First-principles data

Q: What does derived from a search for surface states (r2SCAN) give for Tl2Cu2Hf3Se8 in C2/m, No. 12 (remark: a narrow gap among heavy atoms, without spin-orbit coupling)?
A: The share of the crystal's semilocal gap that the face keeps is 100 %.